Computed values

## KLiS2O7 (P-1)
r2SCAN shifted to the HSE06 gap results
long-wavelength refractive index: 1.56
clamped-ion dielectric permittivity ε(∞): 2.45
index of refraction n for 589 nm light: 1.57
zero-frequency electronic birefringence Δn(0): 0.010
optical anisotropy Δn (589 nm): 0.011
Abbe number: 83

## In2Zr6P3Se6 (P63/m)
r²SCAN results
volume per atom: 23.6 Å³/atom